## VRh4Zn2Ga in P4/mmm, tetragonal
r²SCAN results
volume of the unit cell (8 atoms): 106.6 Å³

## CaAcAl3O7 in P21
r²SCAN results
volume of the unit cell: 323.5 Å³
number of formula units Z: 2

## modified-fluorite RuO2
r²SCAN results
volume of the unit cell (Z = 4): 113.2 Å³

## MoBeSi in Pnma, orthorhombic
r²SCAN results
volume of the unit cell: 145.4 Å³
number of formula units Z: 4
volume per atom: 12.12 Å³

## NiNbAl2 in P4/mmm
r²SCAN results
volume of the unit cell (Z = 1): 57.45 Å³
volume per atom: 14.36 Å³

## Zr2TiNi2Pd2As4 in Pm
r²SCAN results
volume of the unit cell: 183.6 Å³
number of formula units Z: 1

## (HF)(NF3) in P2_1, monoclinic
r2SCAN+D4 results
volume of the unit cell (12 atoms): 149.8 Å³
volume per atom: 12.48 Å³

## Mn4VFeGe2N2 in I422, tetragonal
PBEsol results
remark: doubtful
volume of the unit cell (20 atoms): 213.0 Å³

## FeB-type TiSi in Pnma, orthorhombic
PBE results
volume of the unit cell: 119.4 Å³
number of atoms in the cell: 8

## In2SnF4 in I4/mmm, tetragonal
LDA results
volume of the unit cell (14 atoms): 238.2 Å³
volume per atom: 17.01 Å³

## YCo2Ge2 in I4/mmm, tetragonal
HSE06 results
volume of the unit cell: 153.8 Å³
number of formula units Z: 2

## rock salt ZrN
r²SCAN results
volume of the unit cell (Z = 4): 96.57 Å³
volume per atom: 12.07 Å³

## 2H-WSe2 in P6_3/mmc, hexagonal
r2SCAN+rVV10 results
volume of the unit cell (6 atoms): 124.1 Å³

## BaCaH2O2At2 in Cm, monoclinic
BEEF-vdW results
volume of the unit cell: 433.1 Å³
number of formula units Z: 2
volume per atom: 27.07 Å³

## Zn2SSe in P3m1
PBE results
volume of the unit cell: 87.14 Å³
number of formula units Z: 1

## PtCu2Zn in P4/mmm
r²SCAN results
volume of the unit cell: 51.48 Å³
number of atoms in the cell: 4

## Ni3In2S2 in R-3m, rhombohedral
r²SCAN results
volume of the unit cell (hexagonal axes, 21 atoms): 337.5 Å³

## CrPd5Te in P4/mmm, tetragonal
r²SCAN results
volume of the unit cell: 118.3 Å³
number of atoms in the cell: 7

## Ti2TaGe2 in P4/mbm, tetragonal
r²SCAN results
volume of the unit cell: 160.1 Å³
number of formula units Z: 2

## Gd2Mg2O5 in P-3m1, trigonal
r²SCAN results
volume of the unit cell (18 atoms): 234.2 Å³

## Cd2PtSn in Cmc2_1, orthorhombic
r²SCAN results
volume of the unit cell (16 atoms): 336.5 Å³

## YMn2SiP in I4mm, tetragonal
TM results
volume of the unit cell (Z = 2): 146.2 Å³
volume per atom: 14.62 Å³

## BaGeO2(SO4) in P-1, triclinic
r²SCAN results
volume of the unit cell (Z = 8): 1048 Å³

## GeS in R3m
PBE results
volume of the unit cell (hexagonal axes): 126.1 Å³
number of formula units Z: 3